First-principles data

crystal & symmetry & case & theory & remark & result \\
\hline
Sm2CoScO6 & P21/c & O vacancy, site 4e at 0.33 0.03 0.24, in the growth that favours it most & r²SCAN with HSE06 band edges & further charges may be stable & formation energy with Fermi level in mid gap 2.49 eV \\
rhombohedral CoPt$_2$Al$_4$ & R$\bar{3}$m, No. 166 & +2.4% biaxial strain in the (0001) plane & AM05 & - & density of states within about 0.2 eV of the Fermi level 0.203 states/eV per atom; energy relative to the unstrained cell 16.47 meV/atom; mean in-plane stress, positive in tension 7.452 GPa \\
tetragonal YAu$_6$Si$_2$ & P4/mmm, No. 123 & - & r2SCAN & - & states at Fermi level with spin-orbit coupling 0.31 per eV per atom \\
monoclinic La$_5$Sn$_2$ & C2/c, No. 15 & - & r2SCAN & - & electrons per atom (filled shells, Sn 5p) 2.8; band centre from the Fermi level (filled shells, Sn 5p) -1.85 eV \\
tetragonal RbMgH$_2$Cl & P4/mmm, No. 123 & - & r2SCAN & - & mean electronic relative permittivity 3.139; long-wavelength refractive index (mean over directions) 1.772; birefringence (extraordinary less ordinary index) -0.039 \\
tetragonal ZnCN$_2$ & I$\bar{4}$2d, No. 122 & free carriers (electrons) & HSE06 with spin–orbit coupling & - & Seebeck coefficient at 900 K (doping 1e+18 per cm³) -606 μV/K; Seebeck coefficient at 900 K (doping 1e+19 per cm³) -408 μV/K; Seebeck coefficient at 900 K (doping 1e+20 per cm³) -218 μV/K; Seebeck coefficient at 900 K (doping 1e+21 per cm³) -80 μV/K \\
monoclinic Sr$_3$FeO$_6$ & P2$_1$/c, No. 14 & - & HSE06 & - & calculated band gap 0.5 eV \\
monoclinic BaW$_2$O$_6$ & C2/m, No. 12 & - & r²SCAN+U & - & vibrational free energy (50 K) 64 meV/atom; vibrational free energy (100 K) 61 meV/atom; vibrational free energy (200 K) 49 meV/atom; vibrational free energy (298 K) 29 meV/atom; vibrational free energy (600 K) -69 meV/atom; vibrational free energy (1000 K) -254 meV/atom \\
SnGeBi4Se8 & Cm & sheet, 1 layer & LDA & - & cleavage energy 0.3 J/m2 \\
Hf3O3N2 & Cmcm & Nb on Hf's site, site 8f at 0 0.14 0.56 & r²SCAN with HSE06 band edges & further charges may be stable & unpaired electrons (charge +1) 0.00; unpaired electrons (charge 0) 1; unpaired electrons (charge -1) 2; unpaired electrons (charge -3) 0.00 \\
Al3TiN4 & Pmn21 & - & r²SCANh & - & volume 11 Å³/atom \\
tetragonal CaCoN & P4$_2$/mmc, No. 131 & - & r2SCAN & - & electron density of states mass 2.2 m_e; effective density of conduction states at 300 K 8.1e+19 per cm³; distance to the next conduction band of its spin 0.10 eV; hole mass 0.12 m_e; hole density of states mass 0.12 m_e; effective density of valence states at 300 K 9.9e+17 per cm³ \\
monoclinic HgSbAs & C2/m, No. 12 & - & r²SCAN+rVV10 & - & states at Fermi level with spin-orbit coupling 0.32 per eV per atom \\
orthorhombic Nb$_2$WMo$_5$ & Imm2, No. 44 & - & PBEsol & - & density of states within about 0.2 eV of the Fermi level 0.476 states/eV per atom \\
trigonal Zr$_3$C$_2$N(10$\bar{1}$0) & P$\bar{3}$m1, No. 164 & 8.5 Å film & PBEsol & - & density of states within about 0.2 eV of the Fermi level 0.613 states/eV per atom \\
tetragonal HfTiO$_4$ & I4$_1$/a, No. 88 & - & r2SCAN & - & mean Bader basin volume (Hf) 9.5 Å³; mean Bader basin volume (Ti) 7.3 Å³; mean Bader basin volume (O) 11.7 Å³ \\
tetragonal Mn$_6$Zn$_2$CN & P4/mmm, No. 123 & - & r2SCAN & - & mean Bader charge (Mn) 0.72 e; mean Bader charge (Zn) -0.46 e; mean Bader charge (C) -1.68 e; mean Bader charge (N) -1.70 e \\
monoclinic C$_{13}$H$_{11}$N & P2$_1$, No. 4 & - & r²SCAN+rVV10 & - & formation energy 0.0 eV/atom \\
trigonal Ti$_3$Fe$_2$Co & P$\bar{3}$m1, No. 164 & - & r2SCAN & - & elastic constant (C11) 258 GPa; elastic constant (C12) 82.0 GPa; elastic constant (C13) 88.0 GPa; elastic constant (C33) 253 GPa; elastic constant (C44) 94.6 GPa; elastic constant (C14) 8.8 GPa \\
FeRh2Ir8 & C2/m & - & r2SCAN & - & states at Fermi level with spin-orbit coupling 0.93 per eV per atom; cohesive energy with spin-orbit coupling 6.07 eV/atom \\
orthorhombic Ti$_3$Ge & Pmmn, No. 59 & - & r2SCAN & - & nearest neighbours (Ti–Ti) 2.70 Å; nearest neighbours (Ti–Ge) 2.72 Å \\
hexagonal PbSi$_4$O$_9$ & P$\bar{6}$c2, No. 188 & - & HSE06+BSE & - & binding energy of the lowest direct exciton 0.860 eV; refractive index at 589 nm with excitons 1.865 \\
tetragonal SrAgSF & P4/nmm, No. 129 & - & r2SCAN & - & shear modulus 31.7 GPa; Young's modulus 81.8 GPa; Poisson ratio 0.29; density 5.43 g/cm³; hydrostatic bulk modulus 64.1 GPa; universal anisotropy index 0.26 \\
trigonal Hg$_2$ZnSe$_3$ & P3m1, No. 156 & neutral Se vacancy defect ($\mathrm{Vac_{Se}}$) (next to 3 Hg and 1 Zn), 24-atom cell, from the pure elements & OFR2 & - & formation energy 1.8 eV \\